Calculated properties

Calculations on lithium strontium aluminum fluoride (P2_1/c, #14) with DFT (r2SCAN) yield a bulk over shear modulus of 2.02, a longitudinal sound speed of 4.59 km/s, a transverse sound speed of 2.51 km/s, a mean sound speed of 2.79 km/s, a Debye temperature of 364 K and a minimum lattice thermal conductivity of 1.0 W/(m K). With DFT (r2SCAN), we obtain for LaPd3S4 (Pm-3n, #223) (remark: metallic, and in good metals electrons carry most of the heat) a bulk over shear modulus of 3.01, a longitudinal sound speed of 4.98 km/s, a transverse sound speed of 2.39 km/s, a mean sound speed of 2.68 km/s, a Debye temperature of 298 K and a minimum lattice thermal conductivity of 0.75 W/(m K). With DFT (r2SCAN), we obtain for Ca2Hg (Pnma) (remark: metallic, and in good metals electrons carry most of the heat) a bulk over shear modulus of 2.37, a longitudinal sound speed of 3.11 km/s, a transverse sound speed of 1.61 km/s, a mean sound speed of 1.81 km/s, a Debye temperature of 171 K and a minimum lattice thermal conductivity of 0.36 W/(m K). Calculations on Sr3AgSn3 (C2/m) with DFT (r2SCAN) (remark: metallic, and in good metals electrons carry most of the heat) yield a bulk over shear modulus of 1.46, a longitudinal sound speed of 3.71 km/s, a transverse sound speed of 2.22 km/s, a mean sound speed of 2.46 km/s, a Debye temperature of 231 K and a minimum lattice thermal conductivity of 0.45 W/(m K). With DFT (r2SCAN), we obtain for Cu6TaVS8 (P-4m2, #115) a bulk over shear modulus of 1.62, a longitudinal sound speed of 4.24 km/s, a transverse sound speed of 2.47 km/s, a mean sound speed of 2.74 km/s, a Debye temperature of 300 K and a minimum lattice thermal conductivity of 0.69 W/(m K). With DFT (r2SCAN), we obtain for Ti3Nb3Ge2 (R32, #155) (remark: metallic, and in good metals electrons carry most of the heat) a bulk over shear modulus of 2.67, a longitudinal sound speed of 5.72 km/s, a transverse sound speed of 2.86 km/s, a mean sound speed of 3.21 km/s, a Debye temperature of 375 K and a minimum lattice thermal conductivity of 0.98 W/(m K). With DFT (r2SCAN), we obtain for Zr2MnNi9 (P4/mmm, #123) (remark: metallic, and in good metals electrons carry most of the heat) a bulk over shear modulus of 2.08, a longitudinal sound speed of 5.91 km/s, a transverse sound speed of 3.20 km/s, a mean sound speed of 3.57 km/s, a Debye temperature of 460 K and a minimum lattice thermal conductivity of 1.3 W/(m K). With DFT (r2SCAN), we obtain for TlZn4Sb3O12 (R3, #146) a bulk over shear modulus of 2.52, a longitudinal sound speed of 5.45 km/s, a transverse sound speed of 2.78 km/s, a mean sound speed of 3.11 km/s, a Debye temperature of 398 K and a minimum lattice thermal conductivity of 1.1 W/(m K).